Calculated properties

crystal; symmetry; system; method; remark; result
ZrCu2Si2; I4/mmm, #139; -; r²SCAN, harmonic, at constant volume; -; harmonic vibrational heat capacity at 298 K calculated with r2SCAN 110.0 J/(mol K)
LaYMn2Al6; Fm-3m, #225; -; PBEsol+DMFT; -; Sommerfeld coefficient γ 10.84 mJ/(mol K²)
CaCoTa2N4; Cmcm, #63; -; r²SCAN; -; "E above hull 126 meV per atom; cohesive energy 6.33 eV per atom; DOS at the Fermi level 0.06 per eV per atom; bare Sommerfeld coefficient 1.04 mJ/(mol K²); D_calc 9.64 g/cm^3; formation energy per atom including spin-orbit coupling -1.088 eV per atom"
Au2SnF8; P-1, #2; -; r²SCAN+rVV10; -; "Cv(50 K) 63 J/(mol K); Cv(100 K) 128 J/(mol K); Cv(200 K) 197 J/(mol K); Cv(298 K) 230 J/(mol K); Cv(600 K) 261 J/(mol K); Cv(1000 K) 270 J/(mol K)"
cubic perovskite CsMgF3; -; -; r²SCAN; -; "entropy of lattice vibrations at 50 K 9.5 J/(mol K); entropy of lattice vibrations at 100 K 35.5 J/(mol K); entropy of lattice vibrations at 200 K 91.0 J/(mol K); entropy of lattice vibrations at 298 K 133.5 J/(mol K); entropy of lattice vibrations at 600 K 215.5 J/(mol K); entropy of lattice vibrations at 1000 K 278.0 J/(mol K)"
Zr5Fe2Au; I4/mcm; -; r²SCAN; -; "E above hull 104 meV per atom; cohesive energy 5.31 eV per atom; DOS at the Fermi level 0.82 per eV per atom; bare Sommerfeld coefficient 15.52 mJ/(mol K²); D_calc 8.21 g/cm^3; formation energy per atom including spin-orbit coupling -0.173 eV per atom"
Ba2AuHfSe5; Cmc21, #36; -; r²SCAN+rVV10; -; "E above hull 77 meV per atom; cohesive energy 4.72 eV per atom; DOS at the Fermi level 0.18 per eV per atom; bare Sommerfeld coefficient 3.96 mJ/(mol K²); D_calc 6.90 g/cm^3; formation energy per atom including spin-orbit coupling -1.561 eV per atom"
TiVGeC; P-6m2, #187; -; r²SCAN; -; "E above hull 15 meV per atom; cohesive energy 5.91 eV per atom; DOS at the Fermi level 0.49 per eV per atom; bare Sommerfeld coefficient 4.60 mJ/(mol K²); D_calc 6.10 g/cm^3"
Ru2Ni; Cmcm; -; PBEsol+DMFT; -; Sommerfeld coefficient γ 9.870 mJ/(mol K²)
CaIn3Bi4; C2/m, #12; -; r²SCAN+rVV10; -; "E above hull 101 meV per atom; cohesive energy 2.72 eV per atom; DOS at the Fermi level 0.44 per eV per atom; bare Sommerfeld coefficient 8.32 mJ/(mol K²); D_calc 8.66 g/cm^3; formation energy per atom including spin-orbit coupling -0.178 eV per atom"
Ba2LaInS5; Cmc21; -; r²SCAN+rVV10; -; "Cv(50 K) 75.6 J/(mol K); Cv(100 K) 144.9 J/(mol K); Cv(200 K) 197.1 J/(mol K); Cv(298 K) 211.5 J/(mol K); Cv(600 K) 221.4 J/(mol K); Cv(1000 K) 223.2 J/(mol K)"
CrFe2Ir; I-4m2, #119; -; r²SCAN; -; "E above hull 62 meV per atom; cohesive energy 5.07 eV per atom; DOS at the Fermi level 0.58 per eV per atom; bare Sommerfeld coefficient 5.48 mJ/(mol K²); D_calc 11.39 g/cm^3; formation energy per atom including spin-orbit coupling -0.087 eV per atom"
glassy Sb40Se47S13; -; -; r²SCAN+rVV10; a learned potential made the glass; "vibrational entropy at 300 K 5.23 k_B per atom; ZPE 23.8 meV per atom"
Sc3RuAl3Sn2(10-10) surface; P-62m, #189; 12.0 Å film; PBEsol+DMFT; -; Sommerfeld coefficient γ 9.405 mJ/(mol K²)
Ta5Ru; Cmmm, #65; +1.5% uniaxial strain along [100]; PBEsol+DMFT; -; Sommerfeld coefficient γ 11.244 mJ/(mol K²)
NbVMo2; Fm-3m; -; GGA-PBEsol; -; "lowest zone-center optical phonon frequency (negative if imaginary) 207.5 1/cm; average linear thermal expansion coefficient at 300 K 5.925 ×10⁻⁶ K⁻¹; overall Grueneisen parameter (T = 300 K) 1.635; CP(T = 300 K) 94.56 J/(mol K); entropy S at T = 298.15 K 111.32 J/(mol K)"